Computed values

With PBEsol+DMFT, we obtain for V5Se4 (space group I4/m, #87) a Sommerfeld coefficient of 24.597 mJ/(mol K²).
With PBEsol+DMFT, we obtain for Cr4VTi (space group F-43m, #216) a Sommerfeld coefficient of 11.382 mJ/(mol K²).
With PBEsol+DMFT, we obtain for the (11-20) surface of RuMoGe (space group P-6m2, #187) (10.5-Å-thick slab) a Sommerfeld coefficient of 6.411 mJ/(mol K²).
Calculations on MoWVGe6 (space group Fmm2, #42) with PBEsol+DMFT yield a Sommerfeld coefficient of 11.052 mJ/(mol K²).
Calculations on NbRuGe (space group P-6m2) with PBEsol+DMFT yield a Sommerfeld coefficient of 3.762 mJ/(mol K²).
Calculations on rutile VO2 (space group P42/mnm) with PBEsol+DMFT yield a Sommerfeld coefficient of 20.895 mJ/(mol K²).
Calculations on NiSi2P3 (space group Imm2, #44) with PBEsol+DMFT yield a Sommerfeld coefficient of 3.996 mJ/(mol K²).
Calculations on TiAs (space group P-6m2) with PBEsol+DMFT yield a Sommerfeld coefficient of 11.970 mJ/(mol K²).
Calculations on the (110) surface of TaTi8 (space group I4/mmm, #139) (6.1-Å-thick slab) with PBEsol+DMFT yield a Sommerfeld coefficient of 57.078 mJ/(mol K²).
With PBEsol+DMFT, we obtain for FeIr9Cu2 (space group P4/mmm) a Sommerfeld coefficient of 38.14 mJ/(mol K²).
Calculations on Ni7FeB4 (space group Cmm2, #35) (strained +4.5% in shear between [001] and [010]) with PBEsol+DMFT yield a Sommerfeld coefficient of 36.61 mJ/(mol K²).
Calculations on Sc3Rh2Pt (space group P4/mmm) (-3% biaxial strain in the (001) plane, other dimensions held) with PBEsol+DMFT yield a Sommerfeld coefficient of 5.772 mJ/(mol K²).
With PBEsol+DMFT, we obtain for AlCuPtNi (space group Pmmm, #47) a Sommerfeld coefficient of 2.888 mJ/(mol K²).
Calculations on CuAg2NiO4 (space group P2/m, #10) ((001)-plane biaxial strain: -1%) with PBEsol+DMFT yield a Sommerfeld coefficient of 15.336 mJ/(mol K²).
With PBEsol+DMFT, we obtain for Ni2GaSb (space group P-6m2) a Sommerfeld coefficient of 5.876 mJ/(mol K²).
With PBEsol+DMFT, we obtain for GaAl2Mn3Sc6C3 (space group C2/m, #12) a Sommerfeld coefficient of 17.13 mJ/(mol K²).
Calculations on IrFe3Hf4 (space group P4/mmm, #123) with PBEsol+DMFT yield a Sommerfeld coefficient of 29.136 mJ/(mol K²).
With PBEsol+DMFT, we obtain for Ta5VSi4 (space group P4/m) a Sommerfeld coefficient of 19.08 mJ/(mol K²).
Calculations on AgCu2TiSe4 (space group I-42m) with PBEsol+DMFT yield a Sommerfeld coefficient of 24.320 mJ/(mol K²).
With PBEsol+DMFT, we obtain for Rh3AsP (space group I212121, #24) ((100)-plane biaxial strain: +2.4%) a Sommerfeld coefficient of 5.875 mJ/(mol K²).
Calculations on PtIrCo6 (space group P4/mmm, #123) with PBEsol+DMFT yield a Sommerfeld coefficient of 98.72 mJ/(mol K²).
Calculations on Co5Rh (space group P4/mmm, #123) with PBEsol+DMFT yield a Sommerfeld coefficient of 91.20 mJ/(mol K²).
With PBEsol+DMFT, we obtain for RhFeZr2 (space group Cmmm, #65) a Sommerfeld coefficient of 17.004 mJ/(mol K²).
Calculations on a (100) film of SnNi2Y2 (film thickness ~7 Å, plane indexed on the ordered lattice, Ir replacing the outermost Ni atoms) with PBEsol+DMFT yield a Sommerfeld coefficient of 8.680 mJ/(mol K²).